Simulation summary

[HSE06 hybrid DFT] KAgO in I4/mmm: calculated bandgap = 3.0 eV